{"formula": "Cs2CeI6", "sg": "Fm-3m", "xc": "SevenNet-0 (machine-learned potential)", "volume of the unit cell [Å³]": 1851, "number of atoms in the cell": 36}
{"formula": "Sc4AgNi2Hg", "sg": "No. 166", "xc": "hybrid DFT (HSE06)", "volume of the unit cell (hexagonal axes, Z = 3) [Å³]": 440.9}
{"formula": "ScZrZn", "sg": "No. 107", "xc": "DFT (r2SCAN)", "volume of the unit cell [Å³]": 122.0, "number of atoms in the cell": 6}
{"formula": "Ga6As5Sb", "sg": "No. 8", "xc": "GFN1-xTB (tight binding)", "volume of the unit cell [Å³]": 596.6, "number of atoms in the cell": 24}
{"formula": "Mg4Ga2O7", "sg": "No. 194", "xc": "DFT (PBEsol)", "volume of the unit cell [Å³]": 292.2, "number of atoms in the cell": 26}
{"formula": "CuRhO2", "sg": "No. 166", "xc": "DFT-LDA", "volume of the unit cell (hexagonal axes) [Å³]": 134.2, "number of atoms in the cell": 12, "volume per atom [Å³]": 11.18}
{"formula": "delafossite ScCuO2", "sg": "R-3m", "xc": "DFT-LDA", "volume of the unit cell (hexagonal axes) [Å³]": 145.8, "number of formula units Z": 3}
{"formula": "Ti4ZrS5Se5", "sg": "No. 156", "xc": "rVV10", "volume of the unit cell [Å³]": 326.1, "number of formula units Z": 1}
{"formula": "TaWSi2C4", "sg": "No. 8", "xc": "DFT (PBEsol)", "volume of the unit cell [Å³]": 188.3, "number of formula units Z": 2}
{"formula": "Zr2Zn", "sg": "No. 139", "xc": "r2SCAN+rVV10", "volume of the unit cell (Z = 2) [Å³]": 121.1}
{"formula": "Ca3LaNi2", "sg": "C2/m", "xc": "DFT (r2SCAN)", "volume of the unit cell (Z = 4) [Å³]": 699.1, "volume per atom [Å³]": 29.13}
{"formula": "YAu", "sg": "Cmcm", "xc": "SCAN+rVV10", "volume of the unit cell (8 atoms) [Å³]": 185.4}
{"formula": "Ta2Ni4Ir3Se", "sg": "No. 119", "xc": "r2SCAN+rVV10", "volume of the unit cell [Å³]": 577.2, "number of atoms in the cell": 40, "volume per atom [Å³]": 14.43}
{"formula": "Ce2HfNbN5", "sg": "No. 36", "xc": "DFT (r2SCAN)", "volume of the unit cell [Å³]": 496.1, "number of atoms in the cell": 36}
{"formula": "ZrTi3Si4", "sg": "No. 6", "xc": "DFT (r2SCAN)", "volume of the unit cell (8 atoms) [Å³]": 124.3}
{"formula": "Au2Al", "sg": "Cmc21", "xc": "DFT-LDA", "remark": "doubtful: it relaxed to a cell whose proportions differ from the given one's by over 8%", "volume of the unit cell [Å³]": 197.9, "number of atoms in the cell": 12}
{"formula": "Li2GeSeS2", "sg": "No. 36", "xc": "DFT (r2SCAN)", "volume of the unit cell (24 atoms) [Å³]": 517.2}
{"formula": "In4YSc3N8", "sg": "No. 156", "xc": "DFT (PBEsol)", "volume of the unit cell [Å³]": 242.4, "number of formula units Z": 1}
{"formula": "O4N3H9S2", "sg": "No. 1", "xc": "r2SCAN+D4", "volume of the unit cell (18 atoms) [Å³]": 176.2}
{"formula": "Ga3AlP2As2", "sg": "R3m", "xc": "DFT (r2SCAN)", "volume of the unit cell (hexagonal axes) [Å³]": 516.6, "number of atoms in the cell": 24, "volume per atom [Å³]": 21.53}
{"formula": "4H-ZnS", "sg": "No. 186", "xc": "hybrid DFT (HSE06)", "remark": "doubtful: the cell may not be fully relaxed", "volume of the unit cell [Å³]": 158.5, "number of formula units Z": 4, "volume per atom [Å³]": 19.82}
{"formula": "In4PAs2Sb", "sg": "No. 156", "xc": "DFT-LDA", "volume of the unit cell [Å³]": 227.1, "number of formula units Z": 1}
{"formula": "BaLaRh4", "sg": "No. 216", "xc": "DFT (PBE)", "volume of the unit cell [Å³]": 472.8, "number of atoms in the cell": 24}
{"formula": "La3YIr8", "sg": "No. 160", "xc": "DFT (r2SCAN)", "volume of the unit cell (hexagonal axes) [Å³]": 675.4, "number of atoms in the cell": 36, "volume per atom [Å³]": 18.76}
{"formula": "Mg3ZnSi4O12", "sg": "No. 5", "xc": "SevenNet-0 (machine-learned potential)", "volume of the unit cell [Å³]": 575.2, "number of formula units Z": 2}
{"formula": "BiCu3O2(SeO3)2Cl francisite", "xc": "r2SCAN0", "volume of the unit cell [Å³]": 440.4, "number of atoms in the cell": 30, "volume per atom [Å³]": 14.68}
{"formula": "delta-Pd2Al3", "xc": "AM05", "volume of the unit cell [Å³]": 78.79, "number of formula units Z": 1}
{"formula": "NaSr5Ge5N2", "sg": "No. 59", "xc": "DFT (r2SCAN)", "volume of the unit cell [Å³]": 646.9, "number of atoms in the cell": 26}
{"formula": "MgZnSiS4", "sg": "No. 74", "xc": "DFT (PBEsol)", "volume of the unit cell [Å³]": 518.9, "number of formula units Z": 4, "volume per atom [Å³]": 18.53}
{"formula": "BaSrMo2O6", "sg": "No. 139", "xc": "r2SCAN+U", "volume of the unit cell [Å³]": 264.8, "number of atoms in the cell": 20}
{"formula": "Zn5S4Se", "sg": "No. 160", "xc": "DFT (r2SCAN)", "volume of the unit cell (hexagonal axes) [Å³]": 605.3, "number of formula units Z": 3}
{"formula": "Tl4MgTe3", "sg": "I4/mcm", "xc": "r2SCAN+rVV10", "volume of the unit cell (32 atoms) [Å³]": 972.5}